Computed values

Q: What does r2SCAN+rVV10 give for a film of Pt (111) on InSe (0001) (P63/mmc)?
A: The shortest interatomic distance across the interface is 2.55 angstrom and the interfacial dipole is 1.04 eV.

Task: estimate the r2SCAN meta-GGA result for a sheet of AlB2N3.
Answer: IP 5.65 eV

Q: What does r2SCAN with independent particles and HSE06's gap, at long wavelengths give for Ba7SrPb6Ti2O24 (R32) (gap: HSE06, wavelength: 589, thickness: 500)?
A: The long-wavelength refractive index (IPA) is 2.30 and the zero-frequency birefringence at the independent-particle level is 0.020.

Q: What does HSE06 hybrid DFT give for a (11-20)-oriented Na6AsBi surface (P-6m2) (7.9 Å film)?
A: The theoretical band-gap energy is 0.24 eV.